Simulation summary

La4Pb3 [I-43d] was studied in DFT (r2SCAN), where its plasma energy ħω_p equals 0.52 eV, its v_F,rms equals 3.17 ×10⁵ m/s and its ρ_0λ product equals 682 ×10⁻¹⁶ Ω m².